Calculated properties

compound; symmetry; case; method; remark; result
TbNiAl; P-62m; -; DFT (r2SCAN); -; "permittivity at 633 nm (ε1) 2.6; permittivity at 633 nm (ε2) 20"
Ba2Mg2Zn15; R-3m; -; DFT (r2SCAN); -; "field gradient Vzz (Ba) 2.11 ×10²¹ V/m²; field gradient's asymmetry (Ba) 0.00; quadrupole coupling size (Ba) 12.0 MHz; highest NQR line (Ba) 6.01 MHz; field gradient Vzz (Mg) 0.43 ×10²¹ V/m²; field gradient's asymmetry (Mg) 0.00"
amorphous Ge50Sn10Te23S17; -; -; r2SCAN with HSE06's shift; a learned potential made the glass; refractive index at 1550 nm 4.625
Hf2V3Cr; R-3m, no. 166; -; DFT (r2SCAN); -; "log moment slope with log volume 3.01; hydrostatic bulk modulus 108 GPa"
Heusler InMnAu2; -; -; WC; -; magnetic moment 0.98 μB/atom
crystalline Lu on top of amorphous Al2O3, with 2 O/nm² at the interface; -; -; r2SCAN with HSE06 band edges; "a learned potential made the glass; doubtful"; hole barrier 5.215 eV
MgInBi; Pnma, no. 62; -; r2SCAN+rVV10; -; "quadrupole coupling size (In) 121 MHz; highest NQR line (In) 20.2 MHz; field gradient Vzz (Bi) -15.2 ×10²¹ V/m²; field gradient's asymmetry (Bi) 0.82; quadrupole coupling size (Bi) 155 MHz; highest NQR line (Bi) 24.4 MHz"
TiIrCu4; F-43m, no. 216; -; hybrid DFT (HSE06); without LO-TO splitting; highest zone-center phonon 388 cm-1
bixbyite Y2O3; -; boron-on-oxygen substitution (B_O); r2SCAN with HSE06 band edges; further charges may be stable; emission width at 300 K (hole capture at charge +2) 0.61 eV
Cr4Mn2Al3C3; C2/c, no. 15; -; DFT (r2SCAN); -; states at the Fermi level 0.28 per eV per atom
La2PtPdP2; P-6m2, no. 187; +2% biaxial strain in (0001), no Poisson relaxation; DFT (PBEsol); -; lowest optical phonon at the zone centre (negative if imaginary) 57.27 cm⁻¹
antiferroelectric PbZrO3(100) covered by monoclinic HfO2(111); -; -; r2SCAN+rVV10 with HSE06 band edges; -; "valence offset (film less substrate) -2.29 eV; conduction offset (film less substrate) -0.162 eV"
Er2MgSe4; Fd-3m, no. 227; -; r2SCAN+rVV10; -; electron effective mass 0.40 m_e
ordered Cd0.25Hg0.75Te; R3m, no. 160; at 1 gigapascals; DFT (r2SCAN); -; volume 34.6 Å³/atom
HP2-SiS2; -; neutral sulfur vacancy defect (Vac_S), 4e site (0.26, 0.14, 0.25), under S-rich conditions; DFT (r2SCAN); -; "unrelaxed formation energy 3.42 eV; change of net moment 0.0 μB"
Nb2CSe2; R-3m, no. 166; C2/m before relaxation; DFT (r2SCAN); doubtful: it includes the strain energy of another functional's geometry; formation energy -0.93 eV/atom
TiNi9Zn2; P4/mmm, no. 123; -; DFT (r2SCAN); -; "resistivity times mean free path along worst axis 32.9 ×10⁻¹⁶ Ω m²; spin polarisation of current 9 %"
CaB2C2; I4/mcm, no. 140; mobile electrons; r2SCAN + SOC; The undoped crystal's own electrons and holes change the coefficient by 10 μV/K or more up to 10¹⁸ per cm³ at 600 K and up to 10¹⁹ at 900 K, and the second set's often at heavier doping and lower temperature too. Those values hang on the gap, and on giving electrons and holes the same relaxation time. r2SCAN usually makes a gap too narrow. HSE06 gives these bands a gap of 0.98 eV; "Seebeck coefficient at 300 K (doping 1e+18 per cm³) -507 μV/K; Seebeck coefficient at 300 K (doping 1e+19 per cm³) -311 μV/K; Seebeck coefficient at 300 K (doping 1e+20 per cm³) -133 μV/K; Seebeck coefficient at 300 K (doping 1e+21 per cm³) -38 μV/K"
double perovskite Ba2InNbO6; -; -; hybrid DFT (HSE06); -; "electronic permittivity 4.31; refractive index 2.08; birefringence 0.000; reflectance below the gap 0.122; electronic polarisability 17.9 Å³ per formula unit"
Li2YPuO6; R-3, no. 148; -; DFT (r2SCAN); -; "energy above hull 53 meV/atom; cohesive energy 5.49 eV/atom; density 5.93 g/cm³; formation energy with spin-orbit coupling -2.806 eV/atom"
Na2AlH5; P4/mmm, no. 123; -; r2SCAN+rVV10; -; electron effective mass 0.44 m_e
Li3Al2; R-3m, no. 166; -; DFT (r2SCAN); metallic, and in good metals electrons carry most of the heat; "electronic thermal conductivity by Wiedemann Franz at 300 K 69 W/(m K); bulk over shear modulus 1.06; longitudinal sound speed 7.62 km/s; transverse sound speed 4.93 km/s; mean sound speed 5.41 km/s; Debye temperature 637 K; minimum lattice thermal conductivity 1.5 W/(m K)"
C2H5AgN2O5; P21/c, no. 14; (010) face, Ag-terminated, with O beneath; r2SCAN+rVV10; -; surface energy 0.54 J/m2
GaAl4N2As3; I-4m2, no. 119; -; HISS; -; calculated smallest direct gap 0.317 eV